DFT results

| Compound | Symmetry | Theory | Excess energy of the non-polar reference phase over the polar crystal [meV per atom] |
|---|---|---|---|
| V2MoO8 | Cmm2 | r2SCAN+rVV10 | 116 |